Computed values

| Formula | Space group | System | Functional | Thermopower S with 1e+18 carriers/cm³ at 600 K [μV K⁻¹] | Thermopower S with 1e+19 carriers/cm³ at 600 K [μV K⁻¹] | Thermopower S with 1e+20 carriers/cm³ at 600 K [μV K⁻¹] |
|---|---|---|---|---|---|---|
| La3SbO7 | Cmcm | electrons | HSE06 + SOC | -514 | -318 | -140 |
| Cu2 O2 S2 Sr2 Zn1 | I4/mmm | electrons | HSE06 + SOC | -401 | -211 | -70 |